Calculated properties

crystal  space group  functional  result
Co2MnSe4  C2/m  r2SCAN  unit cell volume (Z = 2) 254.0 Å³
ordered In0.5Ga0.5Se  C2/c  r²SCAN+rVV10  unit cell volume 414.6 Å³; number of atoms in the cell 16